1. Sr3Al3TaSi2O14 (space group P321), neutral Ta vacancy (VTa), μ_Ta at the Ta-rich limit: r2SCAN unrelaxed formation energy 19.81 eV, change of net moment 3 μB
2. LiMg2Tl (space group Fm-3m), neutral Mg vacancy (VMg), μ_Mg at the Mg-rich limit: r2SCAN unrelaxed formation energy 0.37 eV
3. Y2CdGe2 (space group P4/mbm), neutral Cd vacancy (VCd), μ_Cd at the Cd-rich limit: r2SCAN unrelaxed formation energy 1.27 eV
4. Ag2OF2 (space group C2/m), neutral F vacancy (VF), 4i site at (0.31, 0, 0.38), F-rich conditions: r2SCAN unrelaxed formation energy 3.23 eV
5. ordered Mg0.8Hg0.2S (space group R3m), neutral Mg vacancy (VMg), lattice site 3a (0 0 0.2), μ_Mg at the Mg-rich limit: r2SCAN unrelaxed formation energy 5.67 eV
6. Cu2SnTe3 (space group Imm2), neutral Sn vacancy (VSn), μ_Sn at the Sn-rich limit: r2SCAN+rVV10 unrelaxed formation energy 1.79 eV
7. MgScZr2N4 (space group Imma), neutral Sc vacancy (VSc), μ_Sc at the Sc-rich limit: r2SCAN unrelaxed formation energy 6.03 eV, change of net moment 0.0 μB
8. Pd3Bi2S2 (space group C2/m), neutral Bi vacancy, site 4i at 0.28 0 0.78, Bi-rich: r2SCAN unrelaxed formation energy 0.58 eV, change of net moment 0.0 μB
9. C20H24CuN18O8 (space group P-1), neutral C vacancy, site 2i at 0.42 0.74 0.35, C-rich: r2SCAN+rVV10 unrelaxed formation energy 8.71 eV, change of net moment 0.0 μB
10. Sr5Bi2O2 (space group P4/mmm), neutral Sr vacancy, site 4i at 0 0.5 0.28, Sr-rich: r2SCAN+rVV10 unrelaxed formation energy 5.03 eV, change of net moment 0.0 μB
11. C2H5KN3O4PS (space group P-1), neutral O vacancy, site 2i at 0.39 0.79 0.92, O-rich: r2SCAN+rVV10 unrelaxed formation energy 6.55 eV, change of net moment 0.0 μB
12. KTm2Cu3Se5 (space group Cmcm), neutral Se vacancy (VSe), 4c position, (x, y, z) = (0, 0.75, 0.25), selenium-rich environment: r2SCAN unrelaxed formation energy 4.18 eV, change of net moment without 4f moments 0.0 μB
13. Co2Ga2Ge (space group P-3m1), neutral Co vacancy (VCo), μ_Co at the Co-rich limit: r2SCAN unrelaxed formation energy 0.37 eV, change of net moment 0.0 μB
14. LaAl2Ge2 (space group P-3m1), neutral Al vacancy (VAl), μ_Al at the Al-rich limit: r2SCAN unrelaxed formation energy 0.73 eV
15. Ba2HfO4 (space group I4/mmm), neutral Ba vacancy (VBa), μ_Ba at the Ba-rich limit: r2SCAN unrelaxed formation energy 9.91 eV
16. Cd3BeTe4 (space group I-42m), neutral Te vacancy (VTe), μ_Te at the Te-rich limit: r2SCAN+rVV10 unrelaxed formation energy 4.12 eV, change of net moment 0.0 μB
17. LiTa3O8 (space group C2/c), neutral O vacancy (VO), 8f position, fractional coordinates 0.15, 0.05, 0.06, oxygen-rich environment: r2SCAN unrelaxed formation energy 6.44 eV, change of net moment 0.0 μB
18. CuAu-ordered GaAlN2 (space group P-4m2), neutral Al vacancy, Al-rich: r2SCAN unrelaxed formation energy 10.15 eV, change of net moment 3 μB
19. WNiP (space group P-62m), neutral P vacancy, site 2d at 1/3 2/3 0.5, P-rich: r2SCAN unrelaxed formation energy 2.25 eV, change of net moment 0.0 μB
20. ThMn12-type titanium dodecaberyllide, neutral Ti vacancy (VTi), μ_Ti at the Ti-rich limit: r2SCAN unrelaxed formation energy 4.66 eV, change of net moment 0.0 μB
21. SrCaGe (space group Pnma), neutral Sr vacancy (VSr), μ_Sr at the Sr-rich limit: r2SCAN unrelaxed formation energy 3.47 eV, change of net moment 0.0 μB
22. chalcopyrite copper aluminium diselenide (space group I-42d), neutral Al vacancy (VAl), μ_Al at the Al-rich limit: r2SCAN unrelaxed formation energy 3.95 eV
23. CdAl4As4S (space group R3m), neutral S vacancy, S-rich: r2SCAN unrelaxed formation energy 3.98 eV, change of net moment 0.0 μB
24. ordered Ba1.5Sr0.5NF (space group Cm), neutral Sr vacancy (VSr), μ_Sr at the Sr-rich limit: r2SCAN unrelaxed formation energy 5.44 eV, change of net moment 2 μB